Calculated properties

Compound, Space group, Method, Remark, Result
Ni7AgAu4In4, "P-43m, #215", DFT (PBEsol), -, volume of the conventional unit cell 233.5 Å³; number of formula units Z 1
Co2Ni3Al3, Amm2, EAM (force field), doubtful: it relaxed to a cell whose proportions differ from the given one's by over 8%, volume of the conventional unit cell (16 atoms) 185.3 Å³
Pb6Te3Se2S, "Pmm2, #25", r2SCAN+rVV10, -, volume of the conventional unit cell 374.3 Å³; number of formula units Z 1
Pb4CdSe2Te3, "R3m, #160", DFT-LDA, -, volume of the conventional unit cell (hexagonal axes) 865.2 Å³; number of atoms in the cell 30; volume per atom 28.84 Å³
Zr3Tc3Si2B, "P-62m, #189", r2SCAN meta-GGA, -, volume of the conventional unit cell (Z = 1) 137.1 Å³; volume per atom 15.23 Å³
BaCaRuAlO6, "F-43m, #216", HSE06 hybrid DFT, not the ground state, volume of the conventional unit cell (Z = 4) 460.5 Å³
In2AlSb3, P3m1, DFT (PBEsol), -, volume of the conventional unit cell (Z = 1) 196.7 Å³
Ga3PAsSb, "Imm2, #44", MACE-MPA-0 (machine-learned potential), -, volume of the conventional unit cell (Z = 2) 294.7 Å³; volume per atom 24.56 Å³
Na2HgGeO4, "Pmm2, #25", SevenNet-0+D3(BJ) (machine-learned potential), -, volume of the conventional unit cell 96.30 Å³; number of formula units Z 1
HfCrN2, "P-6m2, #187", PET-OMat-S (machine-learned potential), -, volume of the conventional unit cell 39.46 Å³; number of formula units Z 1
TlBO2, "P4_1, #76", r2SCAN+rVV10, -, volume of the conventional unit cell (Z = 8) 491.8 Å³
Sr3Ga2Si2, "Immm, #71", r2SCAN meta-GGA, -, volume of the conventional unit cell 377.3 Å³; number of atoms in the cell 14
Li2MgGeSe2S2, C2, r2SCAN meta-GGA, -, volume of the conventional unit cell 361.5 Å³; number of formula units Z 2; volume per atom 22.60 Å³
PbGe, "Imm2, #44", HSE06 hybrid DFT, -, volume of the conventional unit cell (16 atoms) 504.9 Å³; volume per atom 31.56 Å³
V3Cu4, "P6/mmm, #191", DFT-LDA, -, volume of the conventional unit cell 83.79 Å³; number of atoms in the cell 7; volume per atom 11.97 Å³
Sr2MgZn, P4/mmm, PBEsol+SOC, -, volume of the conventional unit cell (4 atoms) 125.7 Å³
cubic LaCuO3, -, HSE12s, -, volume of the conventional unit cell (5 atoms) 55.75 Å³
B2 MgLi, Pm-3m, DFT (PBE), -, volume of the conventional unit cell 41.24 Å³; number of formula units Z 1
SrCdWMoO8, "I-4, #82", HSE06 hybrid DFT, -, volume of the conventional unit cell 327.7 Å³; number of atoms in the cell 24; volume per atom 13.65 Å³
SiSn, Fm-3m, GFN1-xTB (tight binding), -, volume of the conventional unit cell 157.1 Å³; number of atoms in the cell 8; volume per atom 19.64 Å³
Li2PbF6, "P-31m, #162", vdW-DF2, -, volume of the conventional unit cell 108.2 Å³; number of atoms in the cell 9
ordered Ge0.5Sn0.5S1.5Te0.5, "P3m1, #156", rev-vdW-DF2, -, volume of the conventional unit cell 137.8 Å³; number of atoms in the cell 6
VTaSiC3, "P3m1, #156", SCAN, -, volume of the conventional unit cell (Z = 1) 71.29 Å³; volume per atom 11.88 Å³
Ta6Ni8Be15, "Fm-3m, #225", r2SCAN meta-GGA, -, volume of the conventional unit cell (116 atoms) 1201 Å³
Cu8Au2Si, "C2/m, #12", r2SCAN meta-GGA, -, volume of the conventional unit cell (Z = 2) 279.2 Å³; volume per atom 12.69 Å³
Fe4CoPd, "P3m1, #156", r2SCAN meta-GGA, -, volume of the conventional unit cell (6 atoms) 74.46 Å³
Y2Pd2Cd, "P4/mbm, #127", r2SCAN meta-GGA, -, volume of the conventional unit cell 219.4 Å³; number of atoms in the cell 10
Mg8Ni2Ir, "C2/m, #12", r2SCAN meta-GGA, -, volume of the conventional unit cell 375.1 Å³; number of formula units Z 2; volume per atom 17.05 Å³
B1 YN, -, r2SCAN meta-GGA, -, volume of the conventional unit cell 117.4 Å³; number of atoms in the cell 8; volume per atom 14.68 Å³
TiPtNiAl3, "Amm2, #38", DFT (PBEsol), -, volume of the conventional unit cell 167.3 Å³; number of formula units Z 2
HfNb3C2P2, "P3m1, #156", r2SCAN+rVV10+SOC, -, volume of the conventional unit cell 111.0 Å³; number of formula units Z 1
Sr2ZrGeO6, "I4/m, #87", r2SCAN meta-GGA, -, volume of the conventional unit cell 248.2 Å³; number of formula units Z 2